DFT-PBEsol predicts that ScY2Te4 (C2/m) has a magnetic moment of 0.00 μB per atom. r2SCAN+rVV10 gives tetragonal AuI(001) covered by wurtz-stannite Cu2ZnSiS4(010) a work of separation of 0.22 J/m², a shortest distance across of 3.45 Å and an interface dipole of 0.10 eV.